DFT (r2SCAN) gives interfacial Cl interstitial, NiGe(010) on Ge(001) (1.55×10¹⁴ cm⁻²) (remark: another sort of site lies lower; a nearly equal site gives another shift; a lone dopant may differ; an idealized interface; this method failed its lab check) a partition energy in NiGe relative to Ge of 1.15 eV.